Q: What does DFT-r2SCAN give for Tl4Se5Te [I4/m]?
A: The unit cell volume is 560.5 Å³ and the number of formula units Z is 2.

Task: estimate the PBE+D3(BJ) result for As2Te [P4/nmm].
Answer: unit cell volume 146.7 Å³, number of atoms in the cell 6 and volume per atom 24.44 Å³

Q: What does DFT-PBE give for Pb3Ge5 [Cm]?
A: The unit cell volume is 492.2 Å³ and the number of atoms in the cell is 16.

Task: estimate the DFT-r2SCAN result for ErRh3Ge7 [R-3c].
Answer: unit cell volume (hexagonal axes, 66 atoms) 1100 Å³

Task: estimate the DFT-r2SCAN result for PtHg [C2/m].
Answer: unit cell volume (16 atoms) 313.3 Å³

Task: estimate the r2SCAN+rVV10 result for LaNiO3 [Imma].
Answer: unit cell volume 220.1 Å³ and number of formula units Z 4

Q: What does DFT (LDA) give for CaSb2O6 [C2/m]?
A: The unit cell volume is 250.0 Å³ and the number of atoms in the cell is 18.

Q: What does DFT-PBEsol give for CdZn2Se3 [P31m]?
A: The unit cell volume (Z = 2) is 290.1 Å³ and the volume per atom is 24.17 Å³.

Task: estimate the r2SCAN+SOC result for Y2Rh2Sb [Immm].
Answer: unit cell volume 211.0 Å³ and number of atoms in the cell 10

Task: estimate the DFT-r2SCAN result for ZnNbCu4 [F-43m].
Answer: unit cell volume 312.1 Å³, number of formula units Z 4 and volume per atom 13.01 Å³

Q: What does PET-OMat-S (machine-learned potential) give for In2Ga3P4Sb [R3m]?
A: The unit cell volume (hexagonal axes, 30 atoms) is 746.0 Å³.

Task: estimate the DFT-r2SCAN result for Mg2Pd5Au [I4/mmm].
Answer: unit cell volume (16 atoms) 248.2 Å³

Q: What does DFT-HSE06 give for AuCu2InSn4 [P-3m1]?
A: The unit cell volume (Z = 1) is 178.2 Å³ and the volume per atom is 22.27 Å³.

Task: estimate the r2SCAN+U result for β-LiFeO2.
Answer: unit cell volume (32 atoms) 284.5 Å³

Task: estimate the DFT-r2SCAN result for Ti4CN2 [Cmmm].
Answer: unit cell volume (Z = 2) 153.2 Å³

Q: What does DFT-r2SCAN give for LiCd3 [Pm-3m]?
A: The unit cell volume is 79.80 Å³, the number of formula units Z is 1 and the volume per atom is 19.95 Å³.

Task: estimate the r2SCAN+D3 result for Pb2V2O5(SeO3)2 [P-1].
Answer: unit cell volume 471.2 Å³, number of atoms in the cell 34 and volume per atom 13.86 Å³

Task: estimate the DFT-PBEsol result for BaCrS2 [P4/nmm].
Answer: unit cell volume (8 atoms) 183.7 Å³

Q: What does DFT-r2SCAN give for MgPb3S4 [R-3m]?
A: The unit cell volume (hexagonal axes, Z = 3) is 584.0 Å³.

Task: estimate the DFT-r2SCAN result for ZrTi2Rh [P4/mmm].
Answer: unit cell volume (4 atoms) 68.80 Å³ and volume per atom 17.20 Å³

Q: What does DFT-HSE06 give for MgCd2S3 [Immm]?
A: The unit cell volume is 233.3 Å³ and the number of formula units Z is 2.

Q: What does PET-OMAD-S (machine-learned potential) give for SrNa2S2 [I4/mmm]?
A: The unit cell volume is 224.8 Å³ and the number of atoms in the cell is 10.

Task: estimate the DFT (LDA) result for MgInZr8Cu2 [I4/mmm].
Answer: unit cell volume (24 atoms) 472.3 Å³

Task: estimate the DFT-r2SCAN result for Pd6Ge2As [P-62m].
Answer: unit cell volume (Z = 1) 136.7 Å³ and volume per atom 15.19 Å³

Task: estimate the PBE+D3(BJ) result for GeCrTe3 [R-3].
Answer: unit cell volume (hexagonal axes) 794.7 Å³ and number of formula units Z 6

Task: estimate the EAM (force field) result for CsCl-type MgAg.
Answer: unit cell volume (Z = 1) 39.34 Å³

Q: What does MACE-MPA-0 (machine-learned potential) give for PbCdSe2 [P3m1]?
A: The unit cell volume (Z = 1) is 140.1 Å³ and the volume per atom is 35.03 Å³.

Q: What does DFT-HSE06 give for YAu4 [I4/mmm]?
A: The unit cell volume is 203.8 Å³ and the number of atoms in the cell is 10.

Q: What does DFT-r2SCAN give for Sc3Zr2N4 [R-3m]?
A: The unit cell volume (hexagonal axes, Z = 3) is 355.6 Å³.

Task: estimate the DFT-r2SCAN result for ThMn4Sn2 [P4_2/mnm].
Answer: unit cell volume 286.7 Å³, number of formula units Z 2 and volume per atom 20.48 Å³

Task: estimate the PET-OMat-S (machine-learned potential) result for GeSi6C [P3m1].
Answer: unit cell volume 145.7 Å³ and number of formula units Z 1

Q: What does r2SCAN+D3(BJ) give for SrHg2SnO5 [P3m1]?
A: The unit cell volume is 123.6 Å³ and the number of atoms in the cell is 9.